Computed values

At the r2SCAN+U+rVV10 level, triclinic W8AgCa5Ba2O32 (P1) (element: O) shows an energy of a vacancy of O in a face of 2.54 eV.